Simulation summary

1. intermetallic CaCu<sub>2</sub>Al<sub>5</sub> (Immm): DFT (r2SCAN) volume of the unit cell 273.9 Å³, number of atoms in the cell 16, volume per atom 17.12 Å³
2. barium lead titanium oxide BaPbTi<sub>2</sub>O<sub>6</sub> (I4mm): SevenNet-0 (machine-learned potential) volume of the unit cell 289.2 Å³, number of atoms in the cell 20
3. AlBP<sub>2</sub> (P3m1): PET-OMat-S (machine-learned potential) volume of the unit cell 64.57 Å³, number of atoms in the cell 4, volume per atom 16.14 Å³
4. praseodymium oxyselenide (P-3m1): CHGNet 0.3.0 (machine-learned potential) volume of the unit cell 102.5 Å³, number of atoms in the cell 5
5. Sn3Si7 (R3m): DFT (PBEsol) volume of the unit cell (hexagonal axes, 30 atoms) 720.1 Å³
6. rhodium thallium phosphide Rh<sub>2</sub>TlP<sub>2</sub> (I4/mmm): DFT (r2SCAN) volume of the unit cell (Z = 2) 199.9 Å³
7. lithium silver sulfide LiAgS (F-43m): HSEsol volume of the unit cell (12 atoms) 206.8 Å³
8. hcp hafnium: PET-OMAD-S (machine-learned potential) volume of the unit cell 43.43 Å³, number of atoms in the cell 2